{"compound": "SnMgSe2", "space_group": "R-3m, #166", "method": "DFT-r2SCAN", "formation energy from the elements [eV/atom]": -0.88}
{"compound": "BiBa4SbO", "space_group": "I4mm, #107", "system": "free holes", "method": "HSE06 with spin–orbit coupling", "300 K Seebeck coefficient when doped to 1e+18 carriers per cubic centimeter [μV/K]": 353, "300 K Seebeck coefficient when doped to 1e+19 carriers per cubic centimeter [μV/K]": 172, "300 K Seebeck coefficient when doped to 1e+20 carriers per cubic centimeter [μV/K]": 52, "300 K Seebeck coefficient when doped to 1e+21 carriers per cubic centimeter [μV/K]": 21}
{"compound": "V3.75Mn1.25SiB2", "space_group": "I4/mcm, #140", "system": "statistically disordered mixed crystal", "method": "DFT-r2SCAN", "mean abs. μ_spin in Mn spheres [μ_B]": 2.07, "mean abs. μ_spin in V spheres [μ_B]": 0.16}
{"compound": "FeZr2P", "space_group": "Amm2, #38", "method": "r2SCAN with spin–orbit coupling", "m_L(Fe) with spins along the a direction [μ_B]": 0.049, "μ_orb of Fe (spins ∥ c) [μ_B]": 0.048}
{"compound": "Pd3MnSr2Sb4", "space_group": "P-4m2, #115", "method": "DFT-r2SCAN", "orbital-resolved DOS at E_F for Sr 4d (eV⁻¹ per Sr atom)": 0.19, "orbital-resolved DOS at E_F for Mn 3d (eV⁻¹ per Mn atom)": 0.28, "orbital-resolved DOS at E_F for Pd 4d (eV⁻¹ per Pd atom)": 0.24, "orbital-resolved DOS at E_F for Sb 5s (eV⁻¹ per Sb atom)": 0.026, "orbital-resolved DOS at E_F for Sb 5p (eV⁻¹ per Sb atom)": 0.36}
{"compound": "Zr2RuGe2", "space_group": "P4/mbm", "system": "-1% uniaxial strain along [110]", "method": "DFT-HSE06", "density of states N(E) averaged over approximately E_F ± 0.2 eV [states/eV per atom]": 0.230, "E(ε) − E(0) [meV/atom]": 1.593, "applied uniaxial stress (σ > 0 for tension) [GPa]": -2.937}
{"compound": "SnPuK2Te4", "space_group": "P2/m, #10", "method": "r2SCAN+rVV10", "average volume per atom [Å³/atom]": 35.8}
{"compound": "NbLaCa2O6", "space_group": "Pc, #7", "system": "Cr(Nb)", "method": "r2SCAN with HSE06 band edges", "number of unpaired spins in charge state +1": 0.00, "number of unpaired spins in charge state 0": 1, "number of unpaired spins in charge state -1": 2, "number of unpaired spins in charge state -2": 3}
{"compound": "PbRhTiLi", "space_group": "F-43m, #216", "system": "+0.5% uniaxial strain along [001]", "method": "PET-OMat-S (machine-learned potential)", "average volume per atom [Å³/atom]": 16.4}
{"compound": "SnTiO3", "space_group": "R3m, #160", "method": "DFT-HSE06", "valence-band DOS effective mass m_d* from HSE06 [m₀]": 2.31, "N_v*K* for holes (HSE06)": 6.5, "smallest eigenvalue of the HSE06 hole effective mass tensor [m₀]": 0.61, "maximum effective mass of holes over all directions with the HSE06 hybrid functional [m₀]": 0.79, "minimum same-k energy spacing between the topmost valence band and the next near the valence band maximum in HSE06 [eV]": 2.69, "assured p-type complexity factor at the HSE06 level": 6.5}
{"compound": "Ir5Rh", "space_group": "Cmmm, #65", "method": "DFT-r2SCAN", "(ρλ)_max (worst transport axis) [×10⁻¹⁶ Ω m²]": 4.94}
{"compound": "AgYCa2AsBr5", "space_group": "P3m1, #156", "system": "V(Br)^{0}", "method": "r2SCAN+rVV10", "change in net magnetic moment per vacancy [μ_B]": 0.00}
{"compound": "Co2SeS3", "space_group": "P-3m1, #164", "method": "r2SCAN+rVV10", "selenium electric field gradient (V_zz) [×10²¹ V/m²]": 2.46, "(V_xx − V_yy)/V_zz at the Se site": 0.47, "sulfur electric field gradient (V_zz) [×10²¹ V/m²]": -1.54, "(V_xx − V_yy)/V_zz at the S site": 0.06, "absolute value of eQV_zz/h at the sulfur nucleus [MHz]": 2.58, "highest zero-field quadrupole resonance frequency of the S nuclei [MHz]": 1.29}
{"compound": "C9H16B9NO", "space_group": "P-1", "method": "r2SCAN+rVV10", "E_hull [meV/atom]": 229, "crystal binding energy relative to isolated atoms [eV/atom]": 4.90, "calculated density [g/cm³]": 1.32}
{"compound": "AgCuPd2", "space_group": "R-3m, #166", "method": "DFT-r2SCAN", "intensity reflection coefficient at 450 nm [%]": 56, "intensity reflection coefficient at 550 nm [%]": 61, "intensity reflection coefficient at 633 nm [%]": 63, "intensity reflection coefficient at 650 nm [%]": 63}
{"compound": "Nb(110)/Na2O(111) Schottky contact", "method": "r2SCAN+rVV10 with HSE06 band edges", "remark": "this method failed a lab check: a barrier's change between two metals on one substrate", "Φ_Bn [eV]": 2.36, "Φ_Bp [eV]": 1.23}
{"compound": "spinel MnLu2Se4", "method": "DFT-HSE06", "calculated direct band gap [eV]": 2.17, "calculated energy gap including spin-orbit interaction [eV]": 2.06}
{"compound": "BaAl2Ge2", "space_group": "Pnma", "system": "electrons", "method": "r2SCAN with spin–orbit coupling", "remark": "The undoped crystal's own electrons and holes change the coefficient by 10 μV/K or more up to 10²⁰ per cm³ at 300 K, up to 10²⁰ at 600 K and up to 10²⁰ at 900 K, and the second set's often at heavier doping and lower temperature too. Those values hang on the overlap, and on giving electrons and holes the same relaxation time. r2SCAN can close a real gap. HSE06 gives these bands no gap", "600 K Seebeck coefficient when doped to 1e+18 carriers per cubic centimeter [μV/K]": -26, "600 K Seebeck coefficient when doped to 1e+19 carriers per cubic centimeter [μV/K]": -29, "600 K Seebeck coefficient when doped to 1e+20 carriers per cubic centimeter [μV/K]": -57, "600 K Seebeck coefficient when doped to 1e+21 carriers per cubic centimeter [μV/K]": -35}
{"compound": "amorphous Ge43Si20Se37", "method": "r2SCAN+rVV10", "remark": "a learned potential made the glass", "mass density (ρ) [g/cm³]": 4.28}
{"compound": "GaGeIO6", "space_group": "P312, #149", "method": "r2SCAN+rVV10", "formation energy from the elements [eV/atom]": -1.00}
{"compound": "beta-FeNaO2", "experiment": "ordered moment 4.2 μB (β, for Fe, 290 K)", "method": "DFT (LDA)", "spin magnetic moment of Fe [μ_B]": 2.96}
{"compound": "ZnMgLi2H6", "space_group": "R3, #146", "system": "at 6 GPa", "method": "DFT-HSE06", "calculated E_g [eV]": 3.95}
{"compound": "MnTiO3-II", "system": "-2.4% biaxial strain in the (0001) plane", "method": "optB86b-vdW+U", "magnetic moment per atom [μ_B/atom]": 0.00}
{"compound": "CuRhHf", "space_group": "Cmcm, #63", "method": "DFT-r2SCAN", "imaginary dielectric function ε_2 (interband only) at 0.5 eV": 103, "imaginary dielectric function ε_2 (interband only) at 0.75 eV": 53, "imaginary dielectric function ε_2 (interband only) at 1 eV": 29, "imaginary dielectric function ε_2 (interband only) at 1.25 eV": 19, "imaginary dielectric function ε_2 (interband only) at 1.5 eV": 22, "imaginary dielectric function ε_2 (interband only) at 2 eV": 20}
{"compound": "Ta3PrO9", "space_group": "P2_1/m, #11", "method": "DFT-r2SCAN", "shear modulus G [GPa]": 92.4, "E-modulus [GPa]": 229, "lateral contraction ratio ν": 0.24, "calculated density [g/cm³]": 8.13, "bulk modulus −V(∂P/∂V) [GPa]": 144, "universal elastic anisotropy (A_U)": 0.62}
{"compound": "FrBiC2O6", "space_group": "C2/c, #15", "method": "DFT-r2SCAN", "first-neighbor distance r(C–O) [angstrom]": 1.24, "first-neighbor distance r(Bi–O) [angstrom]": 2.33, "first-neighbor distance r(Fr–O) [angstrom]": 3.09}
{"compound": "Cd2SrAs2", "space_group": "P-3m1, #164", "method": "r2SCAN with spin–orbit coupling", "remark": "The undoped crystal's own electrons and holes change the coefficient by 10 μV/K or more up to 10¹⁸ per cm³ at 900 K, and the second set's often at heavier doping and lower temperature too. Those values hang on the gap, and on giving electrons and holes the same relaxation time. r2SCAN usually makes a gap too narrow. HSE06 gives these bands a gap of 0.84 eV", "intrinsic S at 600 K [μV/K]": -385, "intrinsic S at 900 K [μV/K]": -267}
{"compound": "ZnAgCa4", "space_group": "P4/mmm, #123", "method": "DFT-r2SCAN", "average Bader volume of Ca [Å3]": 19.9, "average Bader volume of Ag [Å3]": 51.1, "average Bader volume of Zn [Å3]": 52.2}
{"compound": "Zn4CdSe5", "space_group": "I-4m2, #119", "system": "Li(Cd)", "method": "DD-RSH-CAM", "remark": "further charges may be stable", "(+/−) charge transition level above the VBM [eV]": 0.26, "(+/−) charge transition level below the CBM [eV]": 2.44}
{"compound": "KBiSO4Cl2", "space_group": "P2_12_12_1, #19", "method": "DFT-r2SCAN", "electronic contribution to the dielectric constant": 2.99, "lattice contribution to the static dielectric constant": 8.72, "optical index n": 1.73, "n_max − n_min": 0.051, "sub-gap reflectivity R": 0.071, "clamped-ion polarisability [Å³ per formula unit]": 17.0}
{"compound": "RhNiAs", "space_group": "P4/nmm, #129", "system": "temperature: 1200", "method": "PET-MAD, by classical dynamics", "average coefficient of linear thermal expansion between 300 K and 1200 K from MD simulations using a universal machine-learning potential [ppm/°C]": 16.2}
{"compound": "Tm2SiO5", "space_group": "P21/c", "method": "DFT-r2SCAN", "conduction-band density-of-states effective mass [m₀]": 0.52, "effective conduction band density of states (300 K) [per cm³]": 9.3e+18, "energy difference between the first and second conduction bands [eV]": 0.52}